DFT results

compound, space group, method, remark, result, observed
ZnSeBr4, I-4, r²SCAN, -, ρ 4.23 g cm⁻³; ΔE vs. competing phases 86 meV atom⁻¹; cohesive energy Ec 2.06 eV atom⁻¹, -
BaZnInPb2, I4mm, r²SCAN, -, ρ 8.07 g cm⁻³; ΔE vs. competing phases 13 meV atom⁻¹; cohesive energy Ec 2.74 eV atom⁻¹; total density of states (TDOS) at EF 0.30 per eV per atom, -
Zn₄Au₃PdBa₂, "P-4m2, no. 115", r²SCAN, -, ρ 9.22 g cm⁻³, -
SnMg₄O₅, "Cmcm, no. 63", r2SCAN+rVV10, -, ρ 3.95 g cm⁻³; ΔE vs. competing phases 153 meV atom⁻¹; cohesive energy Ec 5.06 eV atom⁻¹, -
Sn₃In₂Si₂, "Cmc2₁, no. 36", r²SCAN, -, ρ 5.57 g cm⁻³; ΔE vs. competing phases 171 meV atom⁻¹; cohesive energy Ec 3.25 eV atom⁻¹; total density of states (TDOS) at EF 0.25 per eV per atom, -
LiKSiAs₂, "Fddd, no. 70", r²SCAN, -, ρ 3.07 g cm⁻³; ΔE vs. competing phases -30 meV atom⁻¹; cohesive energy Ec 3.16 eV atom⁻¹, -
Sn₂In₃AlS₂, "C2, no. 5", HSE, -, ρ 4.747 g cm⁻³; mean nearest-neighbour (NN) spacing 2.557 Å; lattice constant a 13.83 Å; b lattice parameter 6.274 Å; lattice parameter c 5.949 Å; conventional unit-cell parameter β 114.3 °, -
rocksalt scandium monoarsenide, -, revTPSS, -, ρ 4.92 g cm⁻³; total density of states (TDOS) at EF 0.13 per eV per atom, -
Nb₂Ba₂O₇, "Cmc2₁, no. 36", r2SCAN+rVV10, -, ρ 5.92 g cm⁻³; ΔE vs. competing phases 17 meV atom⁻¹; cohesive energy Ec 6.66 eV atom⁻¹, -
SnK₂Te₅, "I4/mcm, no. 140", r2SCAN+rVV10, -, ρ 5.03 g cm⁻³; ΔE vs. competing phases -20 meV atom⁻¹; cohesive energy Ec 2.88 eV atom⁻¹, "density = 5.08 g/cm³ (tetragonal, direct density measurement)"
Zn4CoO5, P3m1, r2SCAN+U, -, ρ 5.61 g cm⁻³; ΔE vs. competing phases 2 meV atom⁻¹, -
W₂Ti₃NaN₆, "R-3m, no. 166", r²SCAN, -, ρ 8.54 g cm⁻³; cohesive energy Ec 6.24 eV atom⁻¹; total density of states (TDOS) at EF 0.34 per eV per atom, -
Pd₈La₃Sb₄, "Fm-3m, no. 225", r²SCAN, -, ρ 9.43 g cm⁻³; ΔE vs. competing phases 54 meV atom⁻¹; cohesive energy Ec 4.53 eV atom⁻¹; total density of states (TDOS) at EF 0.66 per eV per atom, -
IBr, Cmcm, HSE06+D3, -, ρ 4.078 g cm⁻³; mean nearest-neighbour (NN) spacing 2.691 Å; lattice constant a 7.461 Å; b lattice parameter 5.235 Å; lattice parameter c 8.623 Å; avg. NN distance at the Br site (2 neighbors) 2.691 Å, IBr (Cmc21): density = 4.42 g/cm³ (298 K)
NiCoAs₂, "P-3m1, no. 164", r²SCAN, -, ρ 8.07 g cm⁻³; ΔE vs. competing phases 42 meV atom⁻¹; cohesive energy Ec 3.99 eV atom⁻¹; total density of states (TDOS) at EF 0.57 per eV per atom, -
MgAl2SiAs4, I-42m, r²SCAN, -, ρ 3.64 g cm⁻³; ΔE vs. competing phases 8 meV atom⁻¹; cohesive energy Ec 3.65 eV atom⁻¹, -
barium diiodide, "Fm-3m, no. 225", r²SCAN, -, ρ 4.50 g cm⁻³; ΔE vs. competing phases 10 meV atom⁻¹; cohesive energy Ec 3.59 eV atom⁻¹, "BaI2 (C23, Pnma): density = 5.15 g/cm³; BaI2 (Pnma): cohesive energy = 236.3 kcal/mol"
Fe₃Mg₅H₂₀, "I-4, no. 82", GGA-PBEsol, -, ρ 2.65 g cm⁻³; ΔE vs. competing phases 19 meV atom⁻¹, -
"a-AlSiON (21.8 at.% Al, 16.4 at.% Si, 54.4 at.% O and 7.4 at.% N)", -, a learned potential, -, mass density 2.692 g cm⁻³; number density 80.151 atoms/nm³; mean cation coordination number 4.187, -
Sn₃Cd₄PbLi₈Te₁₆, "P-4m2, no. 115", r2SCAN+rVV10, -, ρ 4.97 g cm⁻³; ΔE vs. competing phases 35 meV atom⁻¹; cohesive energy Ec 2.87 eV atom⁻¹, -
amorphous tantalum lanthanum oxide (La/(Ta+La) = 0.37), -, r2SCAN+rVV10, a learned potential made the glass, mass density 7.388 g cm⁻³; elastic modulus 86.176 GPa; mean cation coordination number 6.438; average bond length 2.199 Å; E_form -3.341 eV atom⁻¹, -
CrGeSe₃, "R-3, no. 148", r2SCAN+rVV10, -, ρ 5.32 g cm⁻³; ΔE vs. competing phases -21 meV atom⁻¹; cohesive energy Ec 3.75 eV atom⁻¹, -
C₈H₆O₂, "P2₁/c, no. 14", r2SCAN+D3(BJ), doubtful: the cell may not be fully relaxed, ρ 1.402 g cm⁻³; lattice constant a 7.438 Å; b lattice parameter 5.232 Å; lattice parameter c 8.987 Å, -
iridium(IV) sulfide, "P4₂/mnm, no. 136", r²SCAN, -, ρ 8.073 g cm⁻³; mean nearest-neighbour (NN) spacing 2.328 Å; lattice constant a 5.348 Å; lattice parameter c 3.687 Å; avg. NN distance at the S site (3 neighbors) 2.341 Å, IrS2 (Pnma): density = 8.43 g/cm³ (300 K)